DFT results

| Formula | Space group | Method | Result |
|---|---|---|---|
| SnThSe3 | P21/m | MS1 | unit cell volume (Z = 2) 283.3 Å³ |
| aragonite-type lanthanum borate | - | r2SCAN+rVV10 | unit cell volume (20 atoms) 244.8 Å³ |
| W2NiB2 | Immm | r2SCAN | unit cell volume (10 atoms) 102.3 Å³ |
| H9O49PbFe5S12 | P1 | r2SCAN+U+rVV10 | unit cell volume 936.3 Å³; number of formula units Z 1 |
| γ-magnesium orthogermanate | - | HSE06 | unit cell volume 561.1 Å³; number of atoms in the cell 56 |
| BiBaO2Br | C2/m | vdW-DF3-opt2 | unit cell volume (20 atoms) 454.6 Å³ |
| AlV2O4 | I41md | r2SCAN+U | unit cell volume (28 atoms) 282.5 Å³ |
| ReSSe | Pm | r2SCAN+D3(BJ) | unit cell volume 230.1 Å³; number of atoms in the cell 12; volume per atom 19.18 Å³ |
| Cu5CoS8 | R-3m | r2SCAN | unit cell volume (hexagonal axes, 42 atoms) 674.3 Å³ |
| sodium indate | R-3m | r2SCAN | unit cell volume (hexagonal axes) 148.4 Å³; number of formula units Z 3; volume per atom 12.37 Å³ |
| HgCdPb2Se4 | I-42m | r2SCAN | unit cell volume 550.1 Å³; number of formula units Z 2 |
| TmO2H | Pmn21 | optB86b-vdW | unit cell volume (Z = 2) 87.92 Å³ |
| TaSc2B2 | C2/c | HSEsol | unit cell volume (Z = 4) 319.1 Å³ |
| Bi6AgCo | R-3 | HSE06 | unit cell volume (hexagonal axes, 24 atoms) 656.9 Å³ |
| VAlMg2O6 | Cc | PBE | unit cell volume (40 atoms) 469.0 Å³ |
| In2SmO4Cl | P4/mmm | r2SCAN | unit cell volume (Z = 1) 129.3 Å³ |